Simulation summary

Crystal	Symmetry	Method	one-dimensional √⟨u²⟩ for Be at 0 K [pm]	one-dimensional √⟨u²⟩ for Be at 300 K [pm]	one-dimensional √⟨u²⟩ for Se at 0 K [pm]	one-dimensional √⟨u²⟩ for Se at 300 K [pm]
zinc-blende BeSe	F-43m	DFT-r2SCAN	6.7	9.2	3.9	7.6